DFT results

LuCoH6 (R-3m) / GAM / softest optical mode frequency at q = 0 (negative if unstable) 24.73 1/cm / average ε∞ 8.524 / long-wavelength index of refraction (isotropic average) 2.920 / optical anisotropy Δn (ne − no) 0.189
amorphous Si64N21H8O7 at 2.140 g/cm³ / r2SCAN+rVV10 (remark: a learned potential made the glass; this method failed its lab check; its conductivities tend to be low) / vibrational thermal conductivity at 600 K in the Allen–Feldman model 0.714 W/m·K
F2FeO2Sb(301) surface (C2/c, No. 15), F2FeO2Sb termination above F2FeO2Sb / r2SCAN+U / theoretical surface electronic gap 1.59 eV
BiIn2SbTe6 (Pm, No. 6), biaxially strained by -1.5% in the (001) plane / HSE06+D3(BJ) / theoretical Eg (direct) 0.606 eV